Calculated properties

LaYGaAl (Amm2) / r2SCAN / ε<sub>2</sub>^inter(0.5 eV) 33 / ε<sub>2</sub>^inter(0.75 eV) 35 / ε<sub>2</sub>^inter(1 eV) 31 / ε<sub>2</sub>^inter(1.25 eV) 23 / ε<sub>2</sub>^inter(1.5 eV) 18 / ε<sub>2</sub>^inter(2 eV) 16
orthorhombic Sr<sub>4</sub>PdAg<sub>3</sub> (Pmm2) / r2SCAN / average net Bader charge per Sr atom 1.30 e / average net Bader charge per Pd atom -1.50 e / average net Bader charge per Ag atom -1.23 e
orthorhombic BiF<sub>3</sub> (100)/tetragonal BaO<sub>2</sub> (110) interface / r2SCAN+rVV10 with HSE06 band edges / valence-band edge of BiF<sub>3</sub> above that of BaO<sub>2</sub> -2.67 eV
La3AgSnS7 (P63), (10-10) surface, ending in half a plane of Ag over 2 S, from the bulk band edges / HSE06 / conduction band minimum below the vacuum level 2.6 eV
Li3CrF6 (Pna21) / r2SCAN+U and HSE06 / elastic tensor component C<sub>11</sub> 87.4 GPa / elastic tensor component C<sub>12</sub> 42.3 GPa / elastic tensor component C<sub>13</sub> 34.3 GPa / elastic tensor component C<sub>22</sub> 115 GPa / elastic tensor component C<sub>23</sub> 44.1 GPa / elastic tensor component C<sub>33</sub> 133 GPa
Ca2Si (Fm-3m), +4.5% uniaxial strain along [001], other dimensions held / r2SCAN / nearest-neighbor distance averaged over all atoms 3.151 Å / minimum distance from Ca to its nearest neighbors 3.151 Å / first-shell Ca bond distance (max.) 3.151 Å
triclinic SrCu<sub>2</sub>GeS<sub>3</sub>Se (P1) / PET-OMat-S+D3(BJ) (machine-learned potential) / Hill-averaged shear modulus G<sub>H</sub> 19.49 GPa / Hill-averaged Young's modulus 51.12 GPa / maximum phonon frequency at Γ (simulation cell) 395.2 cm^-1 / ν<sub>H</sub> 0.311 / aggregate compressional wave velocity V<sub>P</sub> 3.930 km s⁻¹ / transverse acoustic velocity v<sub>T</sub> in polycrystalline form 2.057 km s⁻¹
NiPtIrO6 (P-31c) / r2SCAN+U / shear modulus μ 71.1 GPa / Young's modulus 185 GPa / ν 0.30 / mass density 9.29 g/cm^3 / bulk modulus B 146 GPa / Ranganathan–Ostoja-Starzewski anisotropy index 0.86
SrMgF4 (Cmc21), interstitial Sr / r2SCAN with HSE06 band edges (remark: further charges may be stable) / ε(+/0) − E<sub>v</sub> 8.69 eV / donor ionization energy (+/0) 0.43 eV
Fe5GaAl4 (P4/mmm) / r2SCAN / mass density 5.93 g/cm^3 / decomposition energy (negative if stable) 2 meV/atom / cohesive energy per atom 4.28 eV per atom / total density of states (TDOS) at E<sub>F</sub> 0.21 per eV per atom
rhombohedral PbS (R3m) / WC / calculated band gap 1.5 eV; vs experiment: PbS (Fm-3m): band gap 0.41 eV (direct)
Rb2Zn2AsP (P-6m2), As on Zn's site, site 1c at 1/3 2/3 0 / r2SCAN+rVV10 with HSE06 band edges (remark: further charges may be stable) / ε(+/0) − E<sub>v</sub> 0.42 eV / donor ionization energy (+/0) 0.76 eV / acceptor ionization energy (0/-) 0.90 eV / E<sub>c</sub> − ε(0/-) 0.28 eV
fcc Th (111) covered by fcc Ac (111), lattice match 2 / r2SCAN+rVV10 / interface separation energy 1.69 J m⁻² / smallest cross-interface atomic separation 3.45 Å / junction contact potential -0.498 eV
orthorhombic NiZnGa (Pnma) / r2SCAN / shear modulus μ 51 GPa / Young's modulus 136 GPa
tetragonal SnGeVO<sub>6</sub> (P4<sub>2</sub>nm) / r2SCAN+U and HSE06 (remark: signs depend on the cell's orientation) / e<sub>15</sub> component of the piezoelectric stress tensor 0.16 C/m² / e<sub>31</sub> component of the piezoelectric stress tensor 0.04 C/m² / e<sub>33</sub> component of the piezoelectric stress tensor -0.14 C/m²
orthorhombic NbVFe (Imma) / r2SCAN / wavelength of the dip in reflectivity 410 nm / reflectivity at the dip 55 %